Simulation summary

crystal; symmetry; method; result
Zr3Sc2Zn; P4/mmm; PBEsol; "cell volume 126.0 Å³; number of formula units Z 1"
A15 Ta3Au; Pm-3n, No. 223; PBEsol; "cell volume 138.7 Å³; number of formula units Z 2"
Ni(BF4)F; Pnma, No. 62; r²SCAN+U+rVV10; "cell volume 316.1 Å³; number of atoms in the cell 28"
ThMn6Sn6; Immm, No. 71; r²SCAN+rVV10; "cell volume 513.2 Å³; number of formula units Z 2"
Cs2ZnH4; I4/mmm, No. 139; WC; cell volume (14 atoms) 244.9 Å³
SnSiS4; I-4, No. 82; revPBE; "cell volume 340.7 Å³; number of formula units Z 2"
Na2CeI6; R-3; r²SCAN+rVV10; cell volume (hexagonal axes, Z = 3) 1066 Å³
Se; C2, No. 5; r²SCAN+D3(BJ); "cell volume 162.7 Å³; number of atoms in the cell 6"
ScPd2Sb; Fm-3m, No. 225; r²SCAN+rVV10; "cell volume (Z = 4) 279.7 Å³; volume per atom 17.48 Å³"
AlP; P63/mmc; rev-vdW-DF2; "cell volume 100.3 Å³; number of formula units Z 2"
Li3Ac3P4; R-3m, No. 166; r²SCAN+rVV10; "cell volume (hexagonal axes) 716.7 Å³; number of formula units Z 3"
MgRu2Sn2; P4/mbm; PBEsol; "cell volume (10 atoms) 176.1 Å³; volume per atom 17.61 Å³"
TeSe2; Fdd2; vdW-DF-cx; "cell volume 645.9 Å³; number of formula units Z 8; volume per atom 26.91 Å³"
BiAsS2I2; Pmc21, No. 26; PBE+D3(BJ); cell volume (12 atoms) 340.2 Å³
Cu5Ge; Cmmm, No. 65; PBEsol; "cell volume 142.7 Å³; number of atoms in the cell 12; volume per atom 11.89 Å³"
Pt5Cd3; Cmmm, No. 65; r2SCAN; cell volume (16 atoms) 264.5 Å³
MnNi2Al4; R-3m, No. 166; r2SCAN; "cell volume (hexagonal axes) 284.3 Å³; number of formula units Z 3"
AlIn3Ga4As8; P3m1, No. 156; PBE; "cell volume 413.3 Å³; number of formula units Z 1"
PbZrO3; R-3c, No. 167; PBEsol; "cell volume (hexagonal axes) 419.1 Å³; number of formula units Z 6; volume per atom 13.97 Å³"
alpha-BiBr; C2/m, No. 12; r²SCAN+rVV10; "cell volume 1109 Å³; number of atoms in the cell 32; volume per atom 34.65 Å³"
RbFeF5; Immm, No. 71; r²SCAN+U; cell volume (14 atoms) 213.1 Å³
BiZr3N2; P63/mmc, No. 194; r2SCAN; cell volume (Z = 2) 191.5 Å³
Rb(H2SeO3)(HSeO3); P212121, No. 19; vdW-DF3-opt2; "cell volume 643.2 Å³; number of formula units Z 4"
ZnBe3Se4; C2, No. 5; r²SCAN+rVV10; "cell volume 584.6 Å³; number of atoms in the cell 32"
Mg4SSeTe2; Amm2, No. 38; PBEsol; "cell volume 912.4 Å³; number of atoms in the cell 32"
Li2TaPO6; P4/m, No. 83; PBE; "cell volume (10 atoms) 97.10 Å³; volume per atom 9.710 Å³"
FeCoNi2; Pmm2, No. 25; SevenNet-0 (machine-learned potential); "cell volume 132.4 Å³; number of atoms in the cell 12"
Sr3NbSn2O9; P-3m1; AM05; cell volume (15 atoms) 210.9 Å³
GaPTe3Se; P1, No. 1; r²SCANh; "cell volume 193.1 Å³; number of formula units Z 1"
BaLaZn2In2; P-3m1, No. 164; r2SCAN; cell volume (6 atoms) 172.3 Å³
AgInTeSe; C2, No. 5; PBEsol; cell volume (Z = 4) 481.4 Å³
SrNi3O4; Cmmm; r2SCAN; "cell volume 207.5 Å³; number of formula units Z 2"